Q: What does r2SCAN meta-GGA give for the potassium beryllium vanadium oxide KBeVO4 [No. 82]?
A: The ρ is 2.59 g/cm³, the energy above the lowest-energy combination of other phases is -8 meV/atom and the crystal binding energy relative to isolated atoms is 5.63 eV/atom.

Q: What does GGA-PBEsol give for the cesium bismuth hafnium oxide CsBiHf2O6 [No. 26]?
A: The ρ is 9.04 g/cm³.

Q: What does r2SCAN+rVV10 give for the potassium ruthenium phosphide K3Ru4P5 [No. 63]?
A: The ρ is 3.95 g/cm³, the energy above the lowest-energy combination of other phases is 94 meV/atom, the crystal binding energy relative to isolated atoms is 4.53 eV/atom and the density of states at the Fermi level is 0.28 per eV per atom.

Q: What does r2SCAN meta-GGA give for the thallium molybdenum telluride Tl3Mo3Te4 [No. 176] (non-spin-polarized)?
A: The ρ is 7.81 g/cm³, the crystal binding energy relative to isolated atoms is 3.58 eV/atom and the density of states at the Fermi level is 0.063 per eV per atom.